Computed values

CoCu (space group P63/mmc)
functional: SevenNet-l3i5 (machine-learned potential)
unit-cell volume (4 atoms): 45.81 Å³
volume per atom: 11.45 Å³